First-principles data

r²SCAN+D3(BJ)-ATM predicts that orthorhombic Rb2TlPO4 (Imm2, #44) has an enthalpy of formation of -2.15 eV atom⁻¹.

HSE06 with spin–orbit coupling gives p-type carriers in irarsite (IrAsS) (P2_13, #198) a thermopower S with 1e+18 carriers/cm³ at 300 K of 560 μV K⁻¹, a thermopower S with 1e+19 carriers/cm³ at 300 K of 363 μV K⁻¹, a thermopower S with 1e+20 carriers/cm³ at 300 K of 176 μV K⁻¹ and a thermopower S with 1e+21 carriers/cm³ at 300 K of 69 μV K⁻¹.

DFT (r2SCAN) predicts that tetragonal WMo2PtN (P4/mmm, #123) has a spectral width of the indefinite-permittivity range of 0.00 eV and an average interband ε₂ between 800 and 2500 nm of 53.

r²SCAN with spin–orbit coupling gives chalcopyrite MgSnSb2 (remark: The undoped crystal's own electrons and holes change the coefficient by 10 μV/K or more up to 10¹⁹ per cm³ at 900 K, and the second set's often at heavier doping and lower temperature too. Those values hang on the gap, and on giving electrons and holes the same relaxation time. r2SCAN usually makes a gap too narrow. HSE06 gives these bands a gap of 0.85 eV) a thermoelectric power of the undoped crystal at 600 K of -229 μV K⁻¹ and a thermoelectric power of the undoped crystal at 900 K of -120 μV K⁻¹.

DFT (r2SCAN) gives Ti4SnSbN2 (P-6m2) an interband part of Im ε(ω) at a photon energy of 3 eV of 12 and an interband part of Im ε(ω) at a photon energy of 5 eV of 8.9.

DFT (r2SCAN) gives monoclinic Li5IrO4 (C2/m, #12) a separation of the two highest valence bands in the VBM spin channel of 0.52 eV.

r²SCAN+rVV10 predicts that monoclinic Ba2Se3 (C2/m, #12) has a bulk modulus of 38 GPa.

DFT (r2SCAN) predicts that orthorhombic Na3Fe2S4 (Pnma, #62) has an average self-force constant of Na of 30 N/m, an average self-force constant of Fe of 170 N/m and an average self-force constant of S of 111 N/m.

DFT (r2SCAN) gives rhombohedral V4GeC2 (R-3m, #166) a carbon site moment of -0.04 μ_B.

DFT (r2SCAN) predicts that hexagonal LaYPd4In2 (P-6m2, #187) has a worst-axis ρ0λ of 23.3 ×10⁻¹⁶ Ω m².

HSE06 with spin–orbit coupling predicts that conduction-band electrons in orthorhombic BaH2TeO2F4 (Pmn2_1, #31) has a thermopower S with 1e+18 carriers/cm³ at 900 K of -817 μV K⁻¹, a thermopower S with 1e+19 carriers/cm³ at 900 K of -619 μV K⁻¹, a thermopower S with 1e+20 carriers/cm³ at 900 K of -420 μV K⁻¹ and a thermopower S with 1e+21 carriers/cm³ at 900 K of -218 μV K⁻¹.

hybrid DFT (HSE06) gives tetragonal PbAl2S4 (I422, #97) a theoretical bandgap energy of 3.05 eV.

PBEsol+DMFT at 600 K with a fixed double counting, paramagnetic gives Nb3AlC (Cmcm) a paramagnetic DMFT band gap of 0.0 eV, a mass renormalisation factor within DMFT of 1.10, a DMFT-calculated electronic heat capacity coefficient per f.u. of 5.5 mJ/(mol K²), a max. local √⟨m_z²⟩ (DMFT) of 1.71 μ_B and a largest dynamically screened local magnetic moment along a single axis in the paramagnetic phase (DMFT) of 0.10 μ_B.

r²SCAN+U gives orthorhombic Bi3CrO7 (C222_1, #20) an elastic stiffness constant C11 of 208 GPa, an elastic stiffness constant C12 of 83.6 GPa, an elastic stiffness constant C13 of 93.3 GPa, an elastic stiffness constant C22 of 215 GPa, an elastic stiffness constant C23 of 101 GPa and an elastic stiffness constant C33 of 268 GPa.

DFT (r2SCAN) predicts that orthorhombic K2O2 (Immm, #71) has an energy above hull (E_hull) of 0.0 meV atom⁻¹, a cohesive energy of the solid of 3.03 eV atom⁻¹ and a ρ_calc of 2.42 g/cm3. As measured, K2O2 (Cmce) has a density of 2.4 g/cm³.

DFT (r2SCAN) predicts that YSc5Ga6 (Immm) has a volume-normalized absorption cross section of a small nanosphere in water (400–700 nm) of 13 μm²/μm³ and a volume-normalized absorption cross section of a small nanosphere in water (700–1350 nm) of 3.4 μm²/μm³.

hybrid DFT (HSE06) gives cubic Mg4P6N12Te (I-43m, #217) a theoretical bandgap energy of 6.09 eV.

DFT (r2SCAN) gives the (01-13) surface of Mg2AsI6Br (P-3) a surface energy per unit area of 0.07 J m⁻².

r²SCAN+U predicts that monoclinic Ag3Co2Cl8 (C2/m, #12) has a N_4d(EF) of Ag in states/(eV·Ag atom) of 0.90, a N_3d(EF) of Co in states/(eV·Co atom) of 0.16 and a N_3p(EF) of Cl in states/(eV·Cl atom) of 0.48.

r²SCAN with spin–orbit coupling gives RbKTe5 (Cm) a bandgap (r2SCAN, SOC included) of 0.30 eV.

r²SCAN+rVV10 gives rhombohedral TlYTe2 (R-3m, #166) an energy above hull (E_hull) of 0.0 meV atom⁻¹, a cohesive energy of the solid of 4.17 eV atom⁻¹, a ρ_calc of 6.68 g/cm3 and a spin-orbit-corrected formation energy per atom of -1.204 eV atom⁻¹. When it is measured, the density is 6.49 g/cm³ (α-NaFeO2 type, X-ray density).

HSE06+BSE gives cubic NaYOsH6 (F-43m, #216) (at 12 GPa) a BSE refractive index at 589 nm of 2.477.

DFT (r2SCAN) gives rhombohedral La6CoRh2Pd (R3, #146) an unscreened plasma energy of the conduction electrons of 2.21 eV, a minimum unscreened plasma energy over polarizations of 2.14 eV, a lowest plasmon energy of 10.22 eV, a plasmonic figure of merit −ε′/ε″ at 633 nm of 0.01, a fraction of incident sunlight absorbed by an opaque specimen of 44 % and a luminous transmittance T_lum for a 10 nm thin film of 25 %.

DFT (r2SCAN) predicts that orthorhombic RaSr3Sn4O12 (Amm2, #38) has a mean atomic volume of 13.6 Å^3/atom.

r²SCAN+rVV10 predicts that the (100) surface plane of tetragonal CaY2S4 (I-4m2, #119) has a surface energy per unit area of 0.58 J m⁻².

DFT (r2SCAN) predicts that the (001) surface plane of tetragonal YbFe2Ge2 (I4/mmm, #139) (top layer half a layer of Yb, then Ge) has a surface energy per unit area of 1.45 J m⁻².

r²SCAN+rVV10 predicts that the (210) surface of Pb3SnTe4 (Pm-3m) (ending in half a plane of Pb2Te2 over PbSnTe2) has a γ_avg of 0.44 J m⁻² and a mean surface stress (fxx + fyy)/2 (tension positive) of 0.1 N/m.

EAM (force field) gives W4Mo (Fmmm) (+0.8% uniaxial strain along [010]) a lowest zone-centre optic mode frequency (negative when imaginary) of 77.78 1/cm.

PET-MAD-S 1.6 (machine-learned potential) gives LaIrAs (I41md) (+2% biaxial strain in the (100) plane, other dimensions held) a lowest zone-centre optic mode frequency (negative when imaginary) of 26.66 1/cm.

HSE12 predicts that Bi_Sn in tetragonal Au4In2SnSb (I4/mmm, #139) (1 in 4) has a near-Fermi-level density of states (DOS, window half-width ≈ 0.4 eV) of 0.343 states/eV per atom.

r²SCAN+U+rVV10 gives monoclinic HgTi2I6 (C2/m, #12) a c-axis hole effective mass of 0.35 m0, a b-axis hole effective mass of 0.69 m0 and a hole effective mass along the a axis of 0.73 m0.

r²SCAN+rVV10 gives the 155Gd Mössbauer effect in monoclinic GdBiBr6 (C2, #5) a δ(Gd) relative to the SmPd3 source of 0.52 mm/s, a Mössbauer quadrupole coupling of gadolinium of 0.76 mm/s, an electric field gradient Vzz at Gd of 1.73 ×10²¹ V/m² and a η of the EFG at Gd of 0.06.